Simulation summary

AgMg<sub>2</sub>GaS<sub>4</sub> (Pmn2<sub>1</sub>) | r²SCAN | conventional cell volume: 354.2 Å³ | number of formula units Z: 2
HfNbN<sub>2</sub> (P-6m2) | GGA-PBEsol | conventional cell volume (Z = 1): 43.60 Å³